According to DD-RSH-CAM, Li₂CdSiS₂Se₂ (Fmm2) has a median energy of the optical transitions of 7.996 eV.
At the MACE-MPA-0 (machine-learned potential) level, SrEuIr4Ge4 (Cmmm) shows a lowest optical phonon at the zone centre (negative if imaginary) of 45.04 cm⁻¹.
At the r2SCAN meta-GGA level, V₅W₅Mo₂ (C2/m) shows a volume of 14.7 Å³/atom.
According to HSE06 hybrid DFT, Y₆RuSe₅ (C2/m) has a sizes of the largest moments within atomic spheres (Ru) of 0.19 μB.
At the r2SCAN meta-GGA level, the (10-11) surface of HfGe₂ (P6₂22) shows a surface energy of 1.16 J/m2.
At the r2SCAN meta-GGA level, MgGa6Al5 (C2/m) shows a nearest neighbours (Al–Al) of 2.82 Å, a nearest neighbours (Ga–Al) of 2.83 Å and a nearest neighbours (Mg–Ga) of 2.86 Å.
According to PBEsol on HSE06 bands+SOC, B1 ZnO has an electron mobility at 300 K (mean over directions) of 409.9 cm²/(V s), an electron mobility at 300 K (in the strained plane, on average) of 409.9 cm²/(V s) and an electron mobility at 300 K (normal to the strained plane) of 409.9 cm²/(V s). Experimentally, ZnO (wurtzite, P63mc) has an electron mobility of 200 cm²/(V s) (bulk).
At the r2SCAN meta-GGA level, the (001) surface of chalcopyrite MgSiP₂ (top layer half a layer of P, then MgSi, from the bulk band edges) shows a surface ionization energy of 5.87 eV.
According to r2SCAN meta-GGA, AgCrZrS4 (Cm) has a field gradient Vzz (Zr) of -1.41 ×10²¹ V/m², a field gradient's asymmetry (Zr) of 0.68, a quadrupole coupling size (Zr) of 5.98 MHz and a highest NQR line (Zr) of 1.67 MHz.
According to r2SCAN meta-GGA, SmRhZn (Pnma) has a nearest neighbours (Rh–Zn) of 2.62 Å and a nearest neighbours (Sm–Rh) of 2.93 Å.
At the r2SCAN meta-GGA level, Ba₄TiSn₃Si₁₂O₃₆ (P312) shows a mean Bader basin volume (Ba) of 26.3 Å³, a mean Bader basin volume (Ti) of 6.7 Å³, a mean Bader basin volume (Sn) of 9.4 Å³, a mean Bader basin volume (Si) of 2.8 Å³ and a mean Bader basin volume (O) of 16.3 Å³.
At the r2SCAN meta-GGA level, Rb₂KRhF₆ (Fm-3m) shows an elastic constant (C11) of 101 GPa, an elastic constant (C12) of 13.5 GPa and an elastic constant (C44) of 7.6 GPa.